ordered TiW0.5Mo0.5S4 (Pmm2) / r2SCAN+rVV10 / unit cell volume (12 atoms): 224.2 Å³
Ti4AuSiN2 (P-6m2) / LDA / unit cell volume: 97.96 Å³ / number of atoms in the cell: 8
YSiGe (P6/mmm) / PET-OMat-S (machine-learned potential) / unit cell volume (Z = 6): 369.1 Å³
GaAlGe2Te2 (P-3m1) / r²SCAN / unit cell volume: 347.5 Å³ / number of formula units Z: 2